First-principles data

FrHgPuSe3 (Cmcm) was studied in r2SCAN+rVV10, where its Pu magnetic moment equals 4.86 μB.
Ag3MnCr2Se6 (C2/m) was studied in r2SCAN, where its Mn magnetic moment equals 4.06 μB and its Cr magnetic moment equals 3.04 μB.